{"compound": "monoclinic US2Br2", "space_group": "C2/m", "method": "r2SCAN+rVV10", "maximum integrated spin magnetization within an atomic sphere [Bohr magnetons]": 1.95}